Simulation summary

formula, symmetry, method, result
LaNa3Se3, #148, PET-OMAD-S (machine-learned potential), unit cell volume (hexagonal axes) 1207 Å³; number of formula units Z 6
CsCl-type CsI, Pm-3m, SevenNet-0 (machine-learned potential), unit cell volume 103.7 Å³; number of atoms in the cell 2